Q: What does r2SCAN give for the RhSbS (210) surface (space group P213, No. 198) (top layer 2 Sb, then 2 Rh)?
A: The scalar surface stress ½ Tr f (positive if tensile) is 0.7 N/m.

Task: estimate the r2SCAN result for the C15 GdRh2 (100) surface (top layer a half layer of Rh, then Gd).
Answer: scalar surface stress ½ Tr f (positive if tensile) 2.1 N/m

Task: estimate the r2SCAN+U result for the FeSbO2F2 (301) surface (space group C2/c, No. 15) (top layer FeSbO2F2, then FeSbO2F2).
Answer: scalar surface stress ½ Tr f (positive if tensile) 0.0 N/m

Task: estimate the r2SCAN result for the (100) facet of lead oxide (Pb2O3) (space group P21/c, No. 14) (top layer Pb, then O and O).
Answer: scalar surface stress ½ Tr f (positive if tensile) 1.5 N/m

Task: estimate the r2SCAN+rVV10 result for the ordered CdSnAs1.5P0.5 (001) surface (space group C2, No. 5) (top layer a half layer of As, then Cd).
Answer: scalar surface stress ½ Tr f (positive if tensile) 1.4 N/m

Task: estimate the r2SCAN result for the tetragonal Nb5Ge3 (100) surface (top layer Nb, then Ge).
Answer: scalar surface stress ½ Tr f (positive if tensile) 2.5 N/m

Q: What does r2SCAN+rVV10 give for the Te (02-21) surface (space group R-3, No. 148) (top layer Te, then Te and Te)?
A: The scalar surface stress ½ Tr f (positive if tensile) is 0.4 N/m.

Task: estimate the r2SCAN result for the CsCl-type PdIn (100) surface (top layer a half layer of Pd, then In).
Answer: scalar surface stress ½ Tr f (positive if tensile) 0.3 N/m

Task: estimate the r2SCAN result for the intermetallic Mg5CrRh6 (001) surface (space group Immm, No. 71) (top layer Mg2Rh2, then MgCrRh2).
Answer: scalar surface stress ½ Tr f (positive if tensile) 1.2 N/m

Task: estimate the r2SCAN result for the (0001) surface of CaAgAu2Ga2 (space group P-3m1) (ending in half a plane of Ag over AuGa).
Answer: scalar surface stress ½ Tr f (positive if tensile) 0.3 N/m

Q: What does r2SCAN give for the BaAg2SiS4 (001) surface (space group I222, No. 23) (top layer Ag, then 2 S)?
A: The scalar surface stress ½ Tr f (positive if tensile) is 0.9 N/m.

Task: estimate the r2SCAN result for the (021) surface of ScMgNi (space group Cmcm) (ending in Sc over MgNi).
Answer: scalar surface stress ½ Tr f (positive if tensile) 0.8 N/m

Task: estimate the r2SCAN result for the (100) facet of lithium calcium silicide (LiCaSi2) (space group Pnma, No. 62) (top layer a half layer of Li, then Ca).
Answer: scalar surface stress ½ Tr f (positive if tensile) 0.0 N/m

Q: What does r2SCAN+rVV10 give for the (101) facet of lithium europium antimonide (LiEuSb) (space group Pnma, No. 62) (top layer Sb, then 2 Eu)?
A: The scalar surface stress ½ Tr f (positive if tensile) is 0.3 N/m.

Task: estimate the r2SCAN result for the (100) facet of thorium germanide (Th2Ge) (space group I4/mcm, No. 140) (top layer Th, then Ge).
Answer: scalar surface stress ½ Tr f (positive if tensile) 0.7 N/m

Q: What does r2SCAN give for the intermetallic LaIrIn4 (100) surface (space group Cmcm, No. 63) (top layer LaIrIn4, then LaIrIn4)?
A: The scalar surface stress ½ Tr f (positive if tensile) is 1.5 N/m.

Q: What does r2SCAN+rVV10 give for the C14H18O12S2Zn (021) surface (space group P-1, No. 2) (top layer H (out of C2HO3), then H (out of 3 H), O, 3 H, 2 H (out of 3 H), C2O3 (out of C2HO3) and C2HO)?
A: The scalar surface stress ½ Tr f (positive if tensile) is 0.3 N/m.

Task: estimate the r2SCAN result for the Eu(ClO4)3 (11-20) surface (space group P63/m, No. 176) (top layer O, then 2 O, a half layer of Cl2O2, 2 O, Cl, 2 O and Cl).
Answer: scalar surface stress ½ Tr f (positive if tensile) 0.4 N/m

Task: estimate the r2SCAN+rVV10 result for the (11-20) facet of cesium thallium chloride (Cs3Tl2Cl9) (space group R-3c, No. 167) (top layer 2 Cl, then 2 Cs).
Answer: scalar surface stress ½ Tr f (positive if tensile) 0.0 N/m

Q: What does r2SCAN give for the intermetallic HfAu4In (20-1) surface (space group C2/m, No. 12) (top layer a half layer of Au2In, then HfAu2)?
A: The scalar surface stress ½ Tr f (positive if tensile) is 1.5 N/m.

Task: estimate the r2SCAN result for the (100) surface of La5Pt2O12 (space group C2/m) (ending in 2 La over 2 O).
Answer: scalar surface stress ½ Tr f (positive if tensile) 0.5 N/m

Q: What does r2SCAN give for the Pa (100) surface (space group I4/mmm, No. 139) (top layer Pa, then Pa)?
A: The scalar surface stress ½ Tr f (positive if tensile) is 1.5 N/m.

Task: estimate the r2SCAN result for the (001) surface of SrRh2B2 (space group Fddd) (ending in Rh over SrB2).
Answer: scalar surface stress ½ Tr f (positive if tensile) 0.4 N/m

Task: estimate the r2SCAN result for the intermetallic LaPt5 (10-10) surface (space group P6/mmm, No. 191) (top layer a half layer of LaPt, then Pt).
Answer: scalar surface stress ½ Tr f (positive if tensile) 0.7 N/m